Calculated properties

Sr3PtGa2 (space group Pnma) | DFT (r2SCAN) | Drude plasma frequency 2.26 eV | rms band velocity at the Fermi level 2.76 ×10⁵ m/s | interconnect figure of merit ρλ 29.1 ×10⁻¹⁶ Ω m² | smallest intraband plasma frequency 1.29 eV | plasma frequency along the direction where it is highest 3.41 eV | resistivity × MFP along the best axis 13.8 ×10⁻¹⁶ Ω m²
Cr2 Fe1 Tb3 Te4 (space group P4mm, #99) | DFT (r2SCAN) (remark: 4f moments left out; the magnetic order is undecided) | largest local moment 3.54 μ_B | net magnetization 0.12 T | unsigned degree of spin polarisation at EF 5 %
cubic ScPt₃ (100)/rhombohedral CsGeI₃ (112̄0) Schottky contact | r2SCAN+rVV10 with HSE06 band edges (remark: this method failed a lab check: a barrier's change between two metals on one substrate) | n-SBH 1.03 eV | p-SBH 0.0355 eV
Au3 Bi1 In4 Sr2 (space group P4̄m2, #115) | DFT (r2SCAN) | reflectivity at 450 nm 55 % | reflectivity at 550 nm 56 % | reflectivity at 633 nm 60 % | reflectivity at 650 nm 62 %
Al1 O4 Ta1 (space group C2/m, #12), N_O defect, site 4i at 0.36 0 0.3 | hybrid DFT (HSE06) | (0/-1) level relative to the valence band maximum 2.37 eV | (0/-1) level's depth below the conduction band minimum 3.37 eV
Ti on H-terminated diamond(111) | r2SCAN with HSE06 band edges (remark: this method failed its lab check) | n-SBH 4.57 eV | p-SBH 0.73 eV
Ge1 Sn1 Sr1 (space group P3m1, #156) | DFT (r2SCAN) | Vzz at the Ge nucleus -4.21 ×10²¹ V/m² | Ge-site field-gradient asymmetry parameter 0.00 | magnitude of the Ge quadrupole coupling constant 19.9 MHz | position of the highest-frequency peak in the germanium NQR spectrum 3.32 MHz
P4 Rb6 V1 (space group P6₃mc, #186) | r2SCAN+rVV10 | cell volume per atom 34.4 Å³ per atom